ZrRuFeSn [F-43m] by HSEsol → cell volume (16 atoms) 246.0 Å³
ZrPtCuAl [F-43m] by EAM (force field) → cell volume V 268.2 Å³, number of atoms in the cell 16
Hf3SnO8 [P-4m2] by SevenNet-l3i5 (machine-learned potential) → cell volume V 138.1 Å³, number of formula units Z 1
LaAlN2 [P4/nmm] by DFT (r2SCAN) → unit cell volume (Z = 2) 105.7 Å³
HfZrTiSiO8 [I-4] by MACE-MPA-0+D3(BJ) (machine-learned potential) → volume of the unit cell 249.8 Å³, number of atoms in the cell 24
ZnMnPd6 [P4/mmm] by DFT (r2SCAN) → unit cell volume 117.9 Å³, number of formula units Z 1
HfRu [Fd-3m] by DFT (r2SCAN) → unit cell volume 268.8 Å³, number of formula units Z 8, volume per atom 16.80 Å³
Ruddlesden-Popper Sr2HfO4 by DFT-PBEsol → unit-cell volume 208.7 Å³, number of atoms in the cell 14
ZrPt2S2Te4 [P3m1] by DFT (LDA) → unit-cell volume (Z = 1) 201.4 Å³
ZrMn2O6 [P-31m] by hybrid DFT (HSE06) (remark: not the ground state) → unit cell volume 92.30 Å³, number of atoms in the cell 9
HfGeSiO6 [P2] by DFT-PBE → unit cell volume (Z = 1) 168.0 Å³
Li2Mn2O5 [C2] by r2SCAN+U → volume of the unit cell (36 atoms) 324.4 Å³
MgCdPt3Si [R3m] by SevenNet-0 (machine-learned potential) → volume of the conventional unit cell (hexagonal axes) 299.0 Å³, number of formula units Z 3
EuCN2 [Pnma] by r2SCAN+rVV10 → volume of the unit cell 251.8 Å³, number of formula units Z 4
La8IrIn2 [C2/m] by DFT (r2SCAN) → conventional cell volume (Z = 2) 699.8 Å³
SrSi2 [P4_332] by PET-OMAD-S (machine-learned potential) → cell volume 273.3 Å³, number of atoms in the cell 12